DFT results

Sb2 Sc3 Se1 (Immm) by Eliashberg theory (on r²SCAN's linear response, with PBEsol's spin-orbit correction) -> γ (r2SCAN, with SOC correction if any) 6.29 mJ/(mol K²), Tc (anisotropic Eliashberg, r2SCAN, any SOC correction included) 0.0 K, electron-phonon interaction constant λ 0.24, superconducting Tc within the isotropic approximation to Eliashberg theory 0.0 K, λ × mean-squared phonon energy from r2SCAN (SOC correction included, if any) 100 meV², Allen-Dynes logarithmic average frequency ωln (r2SCAN, any SOC correction included) 18.2 meV
Al3 Cu1 Ni4 (P4/mmm) by r²SCAN with the coupling to phonons -> γ (r2SCAN, with SOC correction if any) 10.88 mJ/(mol K²)
Ru5 Sc4 Ta1 (P4/mmm) by Eliashberg theory (on r²SCAN's linear response, with PBEsol's spin-orbit correction) -> γ (r2SCAN, with SOC correction if any) 14.07 mJ/(mol K²), Tc (anisotropic Eliashberg, r2SCAN, any SOC correction included) 0.0 K, electron-phonon interaction constant λ 0.22, Tc (iso. Eliashberg, r2SCAN, incl. any SOC correction) 0.0 K, λ × mean-squared phonon energy from r2SCAN (SOC correction included, if any) 108 meV², logarithmically averaged phonon energy ħω_log 18.8 meV
Hf2 Si1 (I4/mcm) by Eliashberg theory (on r²SCAN's linear response, with PBEsol's spin-orbit correction) -> γ (r2SCAN, with SOC correction if any) 3.64 mJ/(mol K²), Tc (anisotropic Eliashberg, r2SCAN, any SOC correction included) 0.0 K, electron-phonon interaction constant λ 0.25, superconducting Tc within the isotropic approximation to Eliashberg theory 0.0 K, λ × mean-squared phonon energy from r2SCAN (SOC correction included, if any) 105 meV², Allen-Dynes logarithmic average frequency ωln (r2SCAN, any SOC correction included) 16.7 meV
Ti8CN7 (Fm-3m) by r²SCAN with the coupling to phonons -> γ (r2SCAN, with SOC correction if any) 23.67 mJ/(mol K²)
Ge3 Nb13 (Fm-3), spin-orbit: if heavy by r²SCAN with the coupling to phonons -> γ (r2SCAN, with SOC correction if any) 82.42 mJ/(mol K²)
LiBa3Zn2Si3 (P-62m), spin-orbit: if heavy by r²SCAN with the coupling to phonons -> γ (r2SCAN, with SOC correction if any) 8.82 mJ/(mol K²)
Ir1 La1 Mg3 (P21/m) by Eliashberg theory (on r²SCAN's linear response, with PBEsol's spin-orbit correction) -> γ (r2SCAN, with SOC correction if any) 8.02 mJ/(mol K²), Tc (anisotropic Eliashberg, r2SCAN, any SOC correction included) 0.4 K, electron-phonon interaction constant λ 0.43, superconducting Tc within the isotropic approximation to Eliashberg theory 0.3 K, clean-limit λL (r2SCAN, SOC-corrected where applicable) 87 nm, intrinsic coherence length ξ0 (r²SCAN, SOC-corrected where applicable) 1181 nm
Al3 Au4 (I4/mmm) by Eliashberg theory (on r²SCAN's linear response, with PBEsol's spin-orbit correction) -> γ (r2SCAN, with SOC correction if any) 3.01 mJ/(mol K²), Tc (anisotropic Eliashberg, r2SCAN, any SOC correction included) 0.0 K, electron-phonon interaction constant λ 0.36, superconducting Tc within the isotropic approximation to Eliashberg theory 0.0 K, λ × mean-squared phonon energy from r2SCAN (SOC correction included, if any) 68 meV², Allen-Dynes logarithmic average frequency ωln (r2SCAN, any SOC correction included) 6.9 meV
N2 Sc2 Zr1 (Immm) by r²SCAN with the coupling to phonons -> γ (r2SCAN, with SOC correction if any) 8.46 mJ/(mol K²)
Hg1 Se2 Y3 (Immm) by Eliashberg theory (on r²SCAN's linear response, with PBEsol's spin-orbit correction) -> γ (r2SCAN, with SOC correction if any) 7.04 mJ/(mol K²), Tc (anisotropic Eliashberg, r2SCAN, any SOC correction included) 0.0 K, electron-phonon interaction constant λ 0.26, Tc (iso. Eliashberg, r2SCAN, incl. any SOC correction) 0.0 K, λ × mean-squared phonon energy from r2SCAN (SOC correction included, if any) 54 meV², Allen-Dynes logarithmic average frequency ωln (r2SCAN, any SOC correction included) 11.8 meV